Compound  Space group  Case  measured  Theory  Remark  Result
FePt3O8  P63mc  at 600 K  -  r²SCAN  -  phonon frequency below which 50% of the heat is carried for a grain size of 100 nm 76 1/cm; phonon frequency below which 90% of the heat is carried for a grain size of 100 nm 170 1/cm
MgAl₂(PO₄)₂(OH)₂·8H₂O  P1̄  -  -  r2SCAN shifted to the HSE06 gap  -  photon energy hν at the 1 per micron onset of direct absorption 8.02 eV; theoretical absorption onset energy minus bandgap 1.02 eV; photon energy hν at the 10 per micron onset of direct absorption 8.77 eV; direct contribution to the absorption coefficient at 589 nm 0.00 per μm; ideal solar cell efficiency for a 0.5 μm thick absorber with direct absorption only 0.0 %
SiAs₄Se₈  P1̄  -  -  r2SCAN+rVV10  -  V/N 28.0 Å3/atom
AgBF4  Pnma  -  -  r²SCAN  -  Δa/a (%) per 1% ΔV/V 0.24; relative change in lattice constant b (%) for a volume expansion of 1% 0.42; relative change in cell parameter c (%) for a relative volume change of 1% 0.34
SrGa2O4  P21/c  Cd on Ga's site  -  the study of a defect (r2SCAN, against HSE06's band edges, with one trapped carrier's self-interaction removed)  -  ΔHf of the defect at EF = E_VBM + Eg/2 in its most favorable growth limit 1.49 eV
4H-SiC  P63mc  Cl on C's site next to a vacancy of C  -  HSE  Cl_C–v_C(+1) has rearranged away from the named sites; Cl_C–v_C(0) has rearranged away from the named sites  charge-state transition level (+1/0) referenced to the VBM 2.54 eV; charge-state transition level (+1/0) under the CBM 0.60 eV
La₇TcBr₁₂  R3̄  -  -  r2SCAN+rVV10  -  E_hull 17 meV per atom; cohesive energy of the solid 4.57 eV/atom; volumetric mass density 4.78 g/cc
ScTiO₃  R3̄  -  -  r2SCAN+U  -  highest magnetic moment on any atom 0.67 μB; net magnetization 0.00 T; lowest energy among non-FM spin configurations, referenced to FM -1 meV per magnetic atom
BaAu₂SiS₄  I222  mobile electrons  -  HSE06 with spin–orbit coupling  -  Seebeck coefficient at 900 K and a carrier concentration of 1e+18 cm⁻³ -505 uV/K; Seebeck coefficient at 900 K and a carrier concentration of 1e+19 cm⁻³ -310 uV/K; Seebeck coefficient at 900 K and a carrier concentration of 1e+20 cm⁻³ -141 uV/K
MgZrZnSn  Pmmm  -  -  r²SCAN  -  V/N 19.6 Å3/atom
Ru(0001) on a HfGeO₄(001) (scheelite structure) substrate  -  -  -  r2SCAN+rVV10  this method failed a lab check: a work of adhesion's change between two substrates  reversible work per unit area to separate the interface into two free surfaces 1.70 J/m^2; effective work of adhesion min(W_sep, 2γ_metal) 1.70 J/m^2; Young's contact angle 118 °
AgAlPbTe₄  I4̄  -  -  MACE-MPA-0 (machine-learned potential)  -  K0 20 GPa
Ba2IrAu  R3m  -2.4% biaxial strain in the (0001) plane  -  r²SCAN  -  V/N 37.4 Å3/atom
Yb2TeO6  P321  -  -  r²SCAN  -  Yb-projected spin moment magnitude from a calculation with spin-orbit coupling 0.86 μB; total spin magnetic moment with spin-orbit coupling 1.83 μB per formula unit
strontium chromate  I4₁/a  Hᵢ defect, in the growth that favours it most  -  r2SCAN with HSE06 band edges  -  formation energy at the VBM for charge state +1 -1.80 eV; formation energy at the VBM for charge state 0 0.81 eV
Hf₂AsSe₆  C2/m  -  -  r2SCAN+rVV10  -  V/N 25.2 Å3/atom
CaCuSi  I41md  -  -  r²SCAN  -  Fermi-level density of states 0.34 per eV per atom
non-crystalline Ge₃₄Se₃₀Te₂₆S₁₀  -  -  -  r2SCAN+rVV10  a learned potential made the glass; its conductivities tend to be high  Cahill minimum lattice thermal conductivity at 300 K 0.28 W/m-K; Cahill-Pohl minimum thermal conductivity at high temperature 0.29 W/m-K; speed of sound (longitudinal) 2.41 km s⁻¹; S-wave velocity 1.34 km s⁻¹
B20 manganese monosilicide  P2₁3  -  ordered moment 0.4 μB (cubic B20, for Mn, helimagnetic ordered state)  r2SCAN+rVV10  -  near-Fermi-level density of states (DOS, window half-width ≈ 0.2 eV) 0.284 states/eV per atom; spin polarization ratio near the Fermi energy -48.52 %; maximum local spin moment 2.241 μB
Y₅CuTe₄  I4/m  -  -  r2SCAN+rVV10  -  density of states at the Fermi energy including spin-orbit interaction 0.32 per eV per atom
BaAuGa  P213  -  -  r²SCAN  -  Ba 5p PDOS per atom integrated over occupied states 6.0; centre of gravity of the occupied Ba 5p states with respect to the Fermi energy -14.06 eV; Au 5d PDOS per atom integrated over occupied states 9.6; centre of gravity of the occupied Au 5d states with respect to the Fermi energy -4.92 eV; Ga 4s PDOS per atom integrated over occupied states 1.6; centre of gravity of the occupied Ga 4s states with respect to the Fermi energy -6.09 eV
Cu₉AlIn₂  Immm  -  -  LDA  doubtful: it includes the strain energy of another functional's geometry  mixing enthalpy with respect to Fm3̄m Cu₃Al and Fm3̄m Cu₃In -1.559 meV per atom
Pd₃Ga₂Al₈  Cmmm  -  -  r²SCAN  -  average partial charge on palladium by Bader partitioning -2.60 e; average partial charge on gallium by Bader partitioning -2.29 e; average partial charge on aluminum by Bader partitioning 1.55 e
zinc blende cadmium sulfide  F4̄3m  Ag(Cd) defect, in the growth that favours it most  -  r2SCAN with HSE06 band edges  further charges may be stable  formation energy at the VBM for charge state +3 1.83 eV; formation energy at the VBM for charge state +2 1.20 eV; formation energy at the VBM for charge state +1 1.21 eV; formation energy at the VBM for charge state 0 0.84 eV; formation energy at the VBM for charge state -1 1.75 eV
Pu₂O₂BrCl  P4mm  -  -  HSE  -  theoretical E_gap 2.62 eV
R-3c InF3(01-12) on P-4m2 AlInP2(100) [zincblende (110)]  -  -  -  r2SCAN+rVV10  -  work per unit area to separate the interface into two free surfaces 1.41 J/m^2; shortest nearest-neighbour distance across the interface 1.74 Å; interfacial dipole energy -0.129 eV
sodium erbium fluoride (112)  I4₁/amd  -  -  r²SCAN  4f levels left out  valence band maximum below the vacuum level 9.01 eV
cerium monosilicide (010)  Pnma  3.8 Å film  -  GGA-PBEsol  -  magnetization M 0.50 μB per atom
K3Bi2InS6  C2/m  -  -  r2SCAN+rVV10  -  E_hull 12 meV per atom; cohesive energy of the solid 3.42 eV/atom; volumetric mass density 4.52 g/cc; E_form (SOC) -0.950 eV/atom
Li₄Lu₂O₅  Cmmm  -  -  r2SCAN shifted to the HSE06 gap  -  refractive index na at 589 nm 1.82; refractive index at 589 nm for light polarized along b 1.82; refractive index along the c axis at 589 nm 1.81
YAl  Pm3̄m  -  -  PET-OMAD-S (machine-learned potential)  -  V/N 22.6 Å3/atom
Ho₃Ru₃InGa₈  Pm3̄m  -  -  r²SCAN  -  volumetric mass density 9.36 g/cc; formation energy with respect to competing phases -19 meV per atom; DOS at EF 0.33 per eV per atom